First-principles data

Mn<sub>2</sub>Pd<sub>3</sub> [I4/mmm] was studied in r2SCAN meta-GGA (remark: not the ground state), where its net magnetic moment equals 9.30 μB/formula unit.
YMn3B2 [P6/mmm] was studied in r2SCAN meta-GGA, where its net magnetic moment equals 6.76 μB/formula unit.
Within r2SCAN meta-GGA, VRu<sub>3</sub>Si<sub>2</sub> [Cmcm] (remark: the magnetic order is undecided) is found to have a net magnetic moment of 0.00 μB/formula unit.
Within r2SCAN meta-GGA, ScPdGa [Pnma] is found to have a net magnetic moment of 0.00 μB/formula unit.
Within r2SCAN meta-GGA, beta-HfF<sub>4</sub> is found to have a net magnetic moment of 0.00 μB/formula unit.
Within optB86b-vdW, SrSn<sub>2</sub>O<sub>3</sub> [Pcca] is found to have a net magnetic moment of 0.00 μB/formula unit.
CaCoMnGe<sub>2</sub> [I-4m2] was studied in r2SCAN meta-GGA, where its net magnetic moment equals 4.72 μB/formula unit.
Within r2SCAN+U+rVV10, hexagonal delafossite CuScO<sub>2</sub> is found to have a net magnetic moment of 0.00 μB/formula unit.
Within RPBE, CoSi [Pnma] is found to have a net magnetic moment of 0.26 μB/formula unit.
Within r2SCAN meta-GGA, HgTa<sub>4</sub>S<sub>8</sub> [P6<sub>3</sub>/mmc] is found to have a net magnetic moment of 0.00 μB/formula unit.
Within r2SCAN+D4, (HF)<sub>2</sub>(ClF<sub>3</sub>) [Cm] is found to have a net magnetic moment of 0.00 μB/formula unit.
Y<sub>7</sub>O<sub>6</sub>F<sub>9</sub> [Pc] was studied in r2SCAN meta-GGA, where its net magnetic moment equals 0.00 μB/formula unit.